{"formula": "Al5CuW2", "sg": "P4/mmm", "xc": "r2SCAN", "mass that the first step takes up as Mg [%]": 1.7}